Simulation summary

Task: estimate the r2SCAN+SOC result for PtGeSe [Pca21] (remark: The undoped crystal's own electrons and holes change the coefficient by 10 μV/K or more up to 10¹⁸ per cm³ at 600 K and up to 10¹⁹ at 900 K, and the second set's often at heavier doping and lower temperature too. Those values, of which some even have their sign reversed, hang on the gap, and on giving electrons and holes the same relaxation time. r2SCAN usually makes a gap too narrow. HSE06 gives these bands a gap of 0.86 eV).
Answer: intrinsic σ/τ along the a axis at room temperature 1.8e-05 ×10¹⁸ per Ω m s, intrinsic σ/τ along the a axis at 600 K 0.022 ×10¹⁸ per Ω m s, intrinsic σ/τ along the a axis at 900 K 0.32 ×10¹⁸ per Ω m s, undoped electrical conductivity over relaxation time along the b axis at room temperature 1.7e-05 ×10¹⁸ per Ω m s, undoped electrical conductivity over relaxation time along the b axis at 600 K 0.021 ×10¹⁸ per Ω m s and undoped electrical conductivity over relaxation time along the b axis at 900 K 0.30 ×10¹⁸ per Ω m s

Q: What does r2SCAN+U give for VPuTlO$_{6}$ [C2, No. 5]?
A: The Tl-site V$_{zz}$ is -8.02 ×10²¹ V/m², the η of the EFG at Tl is 0.39, the V-site V$_{zz}$ is 5.08 ×10²¹ V/m², the η of the EFG at V is 0.44, the magnitude of the V quadrupole coupling constant is 6.39 MHz and the highest-frequency V NQR line is 1.34 MHz.

Task: estimate the r2SCAN+D3(BJ) result for Te$_{2}$As$_{2}$S [R$\bar{3}$m, No. 166] (under an applied pressure of 1 GPa).
Answer: lowest optical phonon frequency at Γ (imaginary shown as negative) 49.90 cm⁻¹

Q: What does PET-MAD-S 1.6+D3(BJ) (machine-learned potential) give for Pb$_{4}$H$_{6}$Cl$_{10}$Si$_{4}$ [P$\bar{1}$, No. 2] (under an applied pressure of 4.5 GPa)?
A: The V/N is 20 Å3/atom.

Q: What does r2SCAN+rVV10 give for Al$_{2}$Cs$_{3}$P$_{3}$ [P2$_{1}$/m, No. 11]?
A: The hull distance is 0.0 meV atom⁻¹, the cohesive energy (E$_{coh}$) is 3.32 eV atom⁻¹ and the density is 3.87 g cm⁻³.

Q: What does r2SCAN+U give for Na$_{2}$NiSe$_{2}$O$_{8}$ [P$\bar{1}$, No. 2]?
A: The hull distance is 29 meV atom⁻¹ and the density is 3.70 g cm⁻³.

Task: estimate the r2SCAN meta-GGA result for Ca2YbCu2O4Cl2 [I4/mmm].
Answer: modulus of the Yb atomic spin moment with SO coupling 0.47 μB and modulus of the Cu atomic spin moment with SO coupling 0.18 μB

Q: What does r2SCAN meta-GGA give for Fe$_{6}$MnCr [R$\bar{3}$m, No. 166]?
A: The imaginary part of the interband dielectric function at 0.5 eV is 72, the imaginary part of the interband dielectric function at 0.75 eV is 64, the imaginary part of the interband dielectric function at 1 eV is 47, the imaginary part of the interband dielectric function at 1.25 eV is 39, the imaginary part of the interband dielectric function at 1.5 eV is 32 and the imaginary part of the interband dielectric function at 2 eV is 32.

Task: estimate the r2SCAN meta-GGA result for AuHfGe$_{2}$ [P4/nmm, No. 129].
Answer: electronic DOS at the Fermi energy 0.36 per eV per atom

Q: What does r2SCAN meta-GGA give for RhNbTa$_{2}$ [Fm$\bar{3}$m, No. 225]?
A: The spectral position of the reflectivity minimum is 700 nm and the R$_{min}$ at the reflectivity dip is 57 %.

Task: estimate the r2SCAN meta-GGA result for SnMoTi$_{2}$ [Cmcm, No. 63].
Answer: enthalpy of formation -0.4 eV atom⁻¹

Q: What does r2SCAN meta-GGA give for ScLuLa$_{6}$O$_{2}$ [Fm$\bar{3}$m, No. 225]?
A: The lowest optical phonon frequency at Γ (imaginary shown as negative) is 42.96 cm⁻¹.